Computed values

Formula & Space group & Functional & Colour CIELAB (L*) & Colour CIELAB (a*) & Colour CIELAB (b*) & Colour CIELAB (C*) \\
\hline
Mg2 Pd3 Zn6 & P$\bar{1}$ & DFT-r2SCAN & 83 & 3 & 5 & 6 \\
ZrTaMn4 & R3m & DFT-r2SCAN & 79 & 1 & 2 & 2 \\
In1 La2 Pd4 Sb3 & P$\bar{4}$m2 & DFT-r2SCAN & 74 & -1 & 7 & 7 \\
La2Ni3Zn2 & C2/m & DFT-r2SCAN & 79 & 1 & -1 & 1 \\
Sb1 Se2 Te1 Y4 & P2/m & r²SCAN+rVV10 & 56 & 4 & -1 & 5 \\
Mg1 Pd4 Zn5 & P4/mmm & DFT-r2SCAN & 86 & -1 & 12 & 12 \\
Ca1 La2 Mg6 & P6/mmm & DFT-r2SCAN & 88 & -4 & 8 & 9 \\
Ca1 Rh4 Sb3 Sr2 & P$\bar{4}$m2 & DFT-r2SCAN & 75 & 2 & 8 & 8 \\
Y2CrGaC & P4/mmm & DFT-r2SCAN & 75 & -1 & 2 & 2 \\
Ru2 V2 Y1 & I4/mmm & DFT-r2SCAN & 76 & 1 & -3 & 4 \\
Ag7 Cu2 & I4/mmm & DFT-r2SCAN & 95 & -1 & 12 & 12 \\
Mg3Fe3O8 & R-3m & r²SCAN+U & 42 & -4 & -10 & 11 \\
La3 P2 S1 & Immm & r²SCAN+rVV10 & 59 & -1 & 0.00 & 1 \\
Au2 Nb2 Ta3 & P$\bar{1}$ & DFT-r2SCAN & 83 & 0.00 & 6 & 6 \\
Al1 Cu2 Mg1 Te4 & I$\bar{4}$2m & r²SCAN+rVV10 & 49 & 0.00 & -13 & 13 \\
Fe1 Mn1 N2 & I$\bar{4}$2d & DFT-r2SCAN & 71 & 0.00 & 0.00 & 0.00 \\